formula & theory & valence offset (film less substrate) [eV] & conduction offset (film less substrate) [eV] \\
\hline
antimony trisulfide (100) [Pnma]/antimony selenide (100) [Pnma] heterointerface & r2SCAN+rVV10 with HSE06 band edges & -0.270 & 0.174 \\
gallium(II) sulfide (0001) [P6_3/mmc]/molybdenum diselenide (0001) [P6_3/mmc] heterointerface & r2SCAN+rVV10 with HSE06 band edges & -0.757 & 0.119 \\